Computed values

## Be₃Ni gate electrode on amorphous SiO₂
r2SCAN with HSE06 band edges results
remark: a learned potential made the glass; doubtful
ΦBp: 5.29 eV

## amorphous Al₀.₇Si₀.₃ON₀.₄₃/GaN
r2SCAN with hybrid band edges results
remark: a learned potential made the glass
valence band discontinuity (barrier for holes): 0.187 eV

## Lu₃Ca gate electrode on amorphous HfSiO₄
r2SCAN with HSE06 band edges results
remark: a learned potential made the glass; doubtful
ΦBp: 5.16 eV

## crystalline Cr₃Ni gate electrode on amorphous ZrO₂, with 2 interfacial O atoms per nm²
r2SCAN with HSE06 band edges results
remark: a learned potential made the glass; doubtful
ΦBp: 3.796 eV

## Pt3Ta on amorphous Al2O3
r2SCAN with HSE06 band edges results
remark: a learned potential made the glass; doubtful
ΦBp: 3.727 eV

## Ni₃Ge(111) on a PbSe(111) substrate
r2SCAN+rVV10 with HSE06 band edges results
remark: this method failed a lab check: a barrier's change between two metals on one substrate
ΦBp: 0.23 eV

## amorphous Al0.7Ho0.3O1.5 on GaN
r2SCAN with hybrid band edges results
remark: a learned potential made the glass; 4f levels left out
valence band discontinuity (barrier for holes): 1.21 eV

## amorphous HfO₂/Ge(100)
r2SCAN with hybrid band edges results
remark: a learned potential made the glass; this method failed its lab check
valence band discontinuity (barrier for holes): 3.22 eV
Ec(HfO₂) − Ev(Ge): 2.80 eV
measured: the interface of Ge with HfO2: valence band offset 3 eV (Ge's edge is the higher, MOCVD film, internal photoemission)